Hg2 Te3 Zn1 in Cc, Li at the Zn position, defect formation energy minimized over growth conditions | r2SCAN+rVV10 with HSE06 band edges | ΔEf(q = 0) with the Fermi energy at the VBM 0.59 eV | ΔEf(q = -1) with the Fermi energy at the VBM 0.61 eV
PrRe4Si2 in Cmmm | r2SCAN | optical absorption per unit volume of a small spherical particle in water between 400 and 700 nm 7.2 μm²/μm³ | optical absorption per unit volume of a small spherical particle in water between 700 and 1350 nm 5.6 μm²/μm³